Computed values

## marcasite-type FeSe2 (space group Pnnm)
MS2 results
net moment per formula unit: 0.00 μB